Within r²SCAN shifted to the HSE06 gap, Ca$_3$FeN$_3$ (Cmcm) is found to have a theoretical absorption threshold measured from the band-gap energy of 0.30 eV, a direct absorption onset at α = 10 μm⁻¹ of 2.03 eV, a direct-transition absorption coefficient α(589 nm) of 4.9 per μm and a photovoltaic efficiency limit of a 0.5 μm film from direct optical transitions of 19.6 %.
Cs2Te (Pnma) was studied in r²SCAN+rVV10 shifted to the HSE06 gap, where its theoretical absorption threshold measured from the band-gap energy equals 0.35 eV, its direct absorption onset at α = 10 μm⁻¹ equals 3.46 eV, its direct-transition absorption coefficient α(589 nm) equals 0.00 per μm and its photovoltaic efficiency limit of a 0.5 μm film from direct optical transitions equals 5.7 %.